Simulation summary

[r2SCAN+rVV10] mixed-valence perovskite CsAuCl3: electrons per atom (filled shells, Cs 5p) = 6.0, band centre from the valence band top (filled shells, Cs 5p) = -7.28 eV, electrons per atom (filled shells, Au 5d) = 9.3, band centre from the valence band top (filled shells, Au 5d) = -3.38 eV, electrons per atom (filled shells, Cl 3p) = 5.5, band centre from the valence band top (filled shells, Cl 3p) = -2.83 eV
[r²SCAN] KCuO [I4/mmm]: highest phonon frequency = 640 cm-1, highest longitudinal phonon frequency at gamma = 639 cm-1, mean phonon frequency = 239 cm-1, Debye temperature of the mean phonon frequency = 458 K, widest phonon gap = 213 cm-1, zero point energy = 44.4 meV/atom
[MACE-MPA-0 (machine-learned potential)] RhCu4 [I4/m]: volume = 13 Å³ per atom
[r²SCAN] TlSc3(BO3)4 [R32]: highest phonon frequency = 1407 cm-1, highest longitudinal phonon frequency at gamma = 1388 cm-1, mean phonon frequency = 519 cm-1, Debye temperature of the mean phonon frequency = 997 K, widest phonon gap = 190 cm-1, zero point energy = 96.6 meV/atom
[r2SCAN+rVV10] CsCu2PtCl8 [R-3]: nearest neighbours (Cu–Cl) = 2.18 Å, nearest neighbours (Pt–Cl) = 2.35 Å, nearest neighbours (Cs–Cl) = 3.59 Å
[r²SCAN] Pt6CuZn5 [Immm]: absorption of a small sphere in water (400 to 700 nm) = 19 μm²/μm³, absorption of a small sphere in water (700 to 1350 nm) = 5.7 μm²/μm³
[r2SCAN+rVV10] Al2HfTe5 [P-6m2]: calculated band gap = 0.0 eV
[r²SCAN] Sc6GeC2S3 [C2/m]: elastic constant (C46) = -4.9 GPa
[r2SCAN+rVV10] In2SnSe3 [P21/m]: shear modulus = 12.1 GPa, Young's modulus = 31.5 GPa, Poisson ratio = 0.30, density = 5.66 g/cm³, hydrostatic bulk modulus = 25.1 GPa, universal anisotropy index = 3.1
[HSE06] HfNi2Si2 [I4/mmm], external pressure of 20 GPa: volume = 12 Å³ per atom
[r²SCAN] Sr7PdGa16Te16Se16 [C2], (20-1) facet: surface energy = 0.4 J/m²
[HSE06] SrSmCuTe3 [Cmcm] (remark: 4f levels left out): calculated least direct gap = 1.44 eV, calculated band gap with spin-orbit coupling = 0.92 eV, calculated least direct gap with spin-orbit coupling = 1.27 eV
[r²SCAN] Zr4GaC2 [Cmcm]: mean interband ε2 from 800 to 2500 nm = 24
[HSE06] Tl3Y2PuTe6 [C2/m]: calculated band gap = 1.2 eV
[r²SCAN] Ca2PF [R-3m], (10-11) facet (remark: perhaps lowered by a distortion): surface energy = 0.2 J/m²
[r²SCAN] MnPd5As [P4/mmm]: elastic constant (C11) = 223 GPa, elastic constant (C12) = 136 GPa, elastic constant (C13) = 124 GPa, elastic constant (C33) = 225 GPa, elastic constant (C44) = 69.3 GPa, elastic constant (C66) = 82.1 GPa
[r2SCAN+rVV10] C24H46Cl2P2Pd [P-1]: calculated band gap = 2.9 eV
[r²SCAN] Li2USnSe4 [P2/m]: magnetisation = 0.12 T
[vdW-DF] VAg [P4/nmm], on the lattice of TiAg: calculated band gap = 0.0 eV
[r2SCAN+rVV10] AsTe2 [P21]: electron mass (along b) = 0.13 m_e, electron mass (at 17° from the normal to the bc plane) = 1.1 m_e, electron mass (at 17° from c) = 1.5 m_e
[r2SCAN+rVV10] ZnAl2Te4(100) on top of Ba2ZnN2(001): work of separation = 0.47 J/m², shortest distance across = 3.16 Å, interface dipole = 3.20 eV
[r²SCAN] CrCmOS2 [C2/m]: electron mass (along c) = 0.78 m_e, electron mass (along b) = 5.5 m_e
[r²SCAN] Ca2Pd5InGe2 [P4/mbm]: electrons per atom (filled shells, Pd 4d) = 9.4, band centre from the Fermi level (filled shells, Pd 4d) = -3.38 eV, electrons per atom (filled shells, In 5s) = 1.2, band centre from the Fermi level (filled shells, In 5s) = -6.30 eV, electrons per atom (filled shells, In 5p) = 2.3, band centre from the Fermi level (filled shells, In 5p) = -2.91 eV
[r²SCAN] In3NpCl7 [Cm], 237Np Mössbauer spectrum: isomer shift against NpAl2 (Np) = 0.00 mm/s